r2SCAN run on CaBeO2 [P2_12_12_1, no. 19] finished: magnetic moment = 0.00 μB/formula unit
r2SCAN run on Sr3CaCu [Pm-3m, no. 221] finished: net moment per formula unit = 0.23 μB
r²SCAN+U run on CuNiHfO4 [P-1, no. 2] (remark: the magnetic order is undecided) finished: total magnetic moment = 1.00 μB per formula unit
r2SCAN run on Mn6WO12 [R-3, no. 148] finished: total magnetic moment = 0.00 μB per formula unit
r2SCAN run on NbAl12 [Im-3] finished: total magnetic moment per formula unit = 0.00 μ_B
PBEsol run on InWO4 [P-1, no. 2] finished: net magnetic moment = 0.00 μB/formula unit
r2SCAN run on TiFeCuAl [F-43m, no. 216] finished: total spin moment = 0.00 μB/formula unit
LDA run on TaFe3 [Fm-3m, no. 225] finished: magnetic moment = 4.93 μB per formula unit
PBE run on Ta4Ni4OsB2 [Cmmm, no. 65] finished: net moment per formula unit = 0.00 μB
PBEsol run on NpGa3 [P4/mmm, no. 123] (remark: not the ground state) finished: magnetic moment = 0.00 μB/formula unit
r2SCAN run on PrRu3B2 [P6/mmm] (remark: 4f moments left out) finished: total spin moment = 0.00 μB per formula unit
r²SCAN+rVV10 run on KLi4Br5 [Cmc2_1, no. 36] finished: magnetic moment = 0.00 μB/formula unit
PBE run on TlLuSI2 [Pnma, no. 62] finished: net magnetic moment = 0.00 μB per formula unit
r2SCAN run on BaSrLuSi2O2S4F3 [P-4m2, no. 115] finished: magnetic moment = 0.00 μB per formula unit
r2SCAN run on TbCuP2 [I-4m2, no. 119] (remark: another spin order may be lower) finished: total magnetic moment = 5.95 μB per formula unit
r2SCAN run on Zr3Ge2 [P4/mbm, no. 127] finished: net magnetic moment = 0.00 μB per formula unit